Simulation summary

HfCu2Sr2Se5 [C2/m, #12]; r2SCAN meta-GGA; cell volume: 468.6 Å³; number of formula units Z: 2
silver subfluoride (Ag2F); AM05; cell volume (3 atoms): 44.30 Å³
V8MgO20 [Pm, #6]; r²SCAN+rVV10; cell volume: 353.8 Å³; number of formula units Z: 1
Y2SiTe [P4/mmm, #123]; DFT-LDA; cell volume (4 atoms): 101.9 Å³